First-principles data

Q: What does r²SCAN+rVV10 give for the (101) face of CsHS (I4/m) (top layer Cs, then CsS2H)?
A: The filled surface states above valence top is 0.18 eV and the tensile surface stress averaged over directions is 0.2 N/m.

Task: estimate the r²SCAN+rVV10 result for the (001) face of AgSe3SrY (Cmcm) (top layer a half layer of SrAgSe, then Se).
Answer: filled surface states above valence top 0.24 eV and tensile surface stress averaged over directions 0.0 N/m